Simulation summary

At the DFT-r2SCAN level, Y2IrO6 (space group P42/mnm) shows a cell volume V of 242.6 Å³ and a number of formula units Z of 2.
At the EAM (force field) level, AgCu2Pt (space group I-4m2) shows a cell volume V of 108.6 Å³, a number of formula units Z of 2 and a volume per atom of 13.58 Å³.
At the optB88-vdW level, HfZrLiZn (space group P4mm) shows a cell volume V of 73.43 Å³ and a number of atoms in the cell of 4.
At the DFT-r2SCAN level, La4Pd5Cu2 (space group P2/m) shows a cell volume V (Z = 1) of 244.0 Å³ and a volume per atom of 22.18 Å³.